First-principles data

| Crystal | Space group | Functional | Energy of formation [eV/atom] |
|---|---|---|---|
| MgSnO3 | Cmcm | r²SCAN | -2.20 |
| Rb2SrMnBr6 | Fm-3m | r²SCAN+U+rVV10 | -1.87 |
| Rb3Np3SnSe8 | P2/m | r²SCAN+rVV10 | -1.51 |
| TaZrMo2P4 | Pmm2 | r²SCAN+SOC | -0.92 |